HSEsol predicts that ReTiB2 in Amm2 has a unit-cell volume (8 atoms) of 77.42 Å³. DFT-PBEsol predicts that Cs2LiAlCl6 in Fm-3m has a unit-cell volume of 992.0 Å³ and a number of formula units Z of 4. DFT-PBEsol predicts that Ir2Ag2AlAs in P4mm has a unit-cell volume of 99.32 Å³, a number of formula units Z of 1 and a volume per atom of 16.55 Å³. DFT-r2SCAN gives lutetium orthoarsenate in I4_1/a a unit-cell volume of 268.8 Å³ and a number of formula units Z of 4. DFT-r2SCAN gives SrLa4Bi4Te in I4/mmm a unit-cell volume (Z = 2) of 741.8 Å³. DFT-r2SCAN predicts that Hf3ZrN4 in Pm-3m has a unit-cell volume (8 atoms) of 93.60 Å³. TM predicts that CaAu2Ga3 in P6/mmm has a unit-cell volume (6 atoms) of 112.1 Å³. DFT-r2SCAN predicts that Zr3Nb2Si3 in P6_3/mcm has a unit-cell volume (Z = 2) of 287.0 Å³.